DFT results

r2SCAN+U run on Mn3In3TiSbO12 (space group P213) finished: unit cell volume (Z = 4) = 983.2 Å³, volume per atom = 12.29 Å³
HSE run on RhCuAl₆ (space group Fm3̄m) finished: unit cell volume = 470.0 Å³, number of atoms in the cell = 32, volume per atom = 14.69 Å³
r2SCAN+rVV10 run on LaIr₃Cu₂ (space group P6/mmm) finished: unit cell volume = 98.96 Å³, number of atoms in the cell = 6
r2SCAN-L run on beta-gallium monosulfide (space group P6₃/mmc) finished: unit cell volume = 183.6 Å³, number of atoms in the cell = 8
r²SCAN run on Al₂SiO₅ (space group Pmmn) finished: unit cell volume = 147.8 Å³, number of atoms in the cell = 16, volume per atom = 9.240 Å³
r2SCAN+rVV10 run on Ba5CdC12O12N12 (space group R-3) finished: unit cell volume (hexagonal axes, Z = 3) = 1605 Å³
r²SCAN run on CaGeF₆ (space group Fm3̄m) finished: unit cell volume (32 atoms) = 527.7 Å³
HSE12s run on InSbO4 (space group P21/c) finished: unit cell volume = 143.1 Å³, number of formula units Z = 2
GGA-PBE run on SmRe₂Fe₁₀ (space group Immm) finished: unit cell volume (Z = 2) = 345.5 Å³
r²SCAN run on Ba₂SbAsO₆ (space group Fm3̄m) finished: unit cell volume = 561.4 Å³, number of atoms in the cell = 40, volume per atom = 14.03 Å³
GGA-PBEsol run on TaV3Nb2N6 (space group P-6) finished: unit cell volume = 123.7 Å³, number of atoms in the cell = 12
SevenNet-0 (machine-learned potential) run on MgCu₇S₅Se₃ (space group P3m1) finished: unit cell volume = 310.3 Å³, number of atoms in the cell = 16
r²SCAN run on LaNiIr₂Al₄ (space group R3̄m) finished: unit cell volume (hexagonal axes, 24 atoms) = 409.7 Å³
GGA-PBEsol run on Nb₂Ru₄CuAl₃ (space group Amm2) finished: unit cell volume = 282.5 Å³, number of atoms in the cell = 20
GGA-PBE run on platinum(II) fluoride (PtF₂) (space group P4₂/mnm) (remark: doubtful: it relaxed to a cell whose proportions differ from the given one's by over 8%) finished: unit cell volume = 87.82 Å³, number of atoms in the cell = 6
BEEF-vdW run on Zr₂PtSe₃STe₂ (space group Cm) finished: unit cell volume (Z = 2) = 497.5 Å³
r2SCAN+rVV10 run on AlTi₄N₃ MAX phase finished: unit cell volume = 179.0 Å³, number of formula units Z = 2, volume per atom = 11.19 Å³
r²SCAN run on Ca₂LaIn₉ (space group I4/mmm) finished: unit cell volume (Z = 4) = 1257 Å³
GGA-PBEsol run on Pd₃Zn (space group Imm2) finished: unit cell volume (Z = 2) = 113.9 Å³, volume per atom = 14.23 Å³
optB88-vdW run on ordered ReS₁.₅Se₀.₅ (space group P6̄m2) finished: unit cell volume (12 atoms) = 224.6 Å³
r2SCAN+SOC run on TiNb₂ (space group I4/mmm) finished: unit cell volume (Z = 2) = 106.1 Å³
r²SCAN run on scandium(III) molybdate (Sc₂Mo₃O₁₂) (space group P2/c) finished: unit cell volume (Z = 2) = 412.4 Å³
GGA-PBEsol run on Mg₄Sn₃ (space group Immm) finished: unit cell volume (Z = 2) = 322.5 Å³
r²SCAN run on CuCo2S4 (space group Fd-3m) finished: unit cell volume (56 atoms) = 837.8 Å³, volume per atom = 14.96 Å³